First-principles data

r2SCAN+rVV10 gives Sr8P5H [#82] an electron effective mass m* of 2.00 m0.